DFT results

Th2C2Se in C2/c, monoclinic was studied in HSE06, where its bandgap calculated with spin–orbit coupling (SOC) equals 0.00 eV.